## maricite-type AgMgVO4, F_O, site 4c at 0.38 0.25 0.71
r2SCAN with HSE06 band edges results
remark: further charges may be stable
N_unpaired (q = +1): 0.00
N_unpaired (q = 0): 1